Calculated properties

| compound | space group | theory | result |
|---|---|---|---|
| cubic Ca2ZnIn | Fm-3m | r²SCAN | mean Bader charge (Ca) 1.31 e; mean Bader charge (Zn) -1.02 e; mean Bader charge (In) -1.60 e |
| trigonal K3ScU2O9 | P-3m1 | r²SCAN | mean Bader charge (K) 0.85 e; mean Bader charge (Sc) 2.14 e; mean Bader charge (U) 2.98 e; mean Bader charge (O) -1.18 e |
| Ti3Au4Al2 | P-3m1 | r²SCAN | mean Bader charge (Ti) 1.27 e; mean Bader charge (Au) -1.59 e; mean Bader charge (Al) 1.29 e |
| Tl6IBr5 | C2/m | r²SCAN+rVV10 | mean Bader charge (Tl) 0.66 e; mean Bader charge (I) -0.58 e; mean Bader charge (Br) -0.67 e |